## orthorhombic MgGe2Se3 (space group Immm)
r²SCAN results
energy above hull (E_hull): 106 meV/atom
atomization energy per atom: 3.39 eV/atom
mass per unit volume: 5.15 g cm⁻³

## orthorhombic GaPdDy (space group Pnma)
r²SCAN results
L*: 78
a*: 4
b*: 11
CIELAB chroma C*: 12

## hexagonal Nb5Si3B (10-11) (space group P6_3/mcm), terminated by a half layer of Nb2B, with NbSi beneath
r²SCAN results
workfunction: 3.97 eV

## Na3AgIn2 (space group Fd-3m)
r²SCAN results
electric field gradient Vzz at In: -0.37 ×10²¹ V/m²
electric field gradient asymmetry η at the indium nucleus: 0.00
absolute value of eQV_zz/h at the indium nucleus: 6.98 MHz
highest zero-field quadrupole resonance frequency of the In nuclei: 1.16 MHz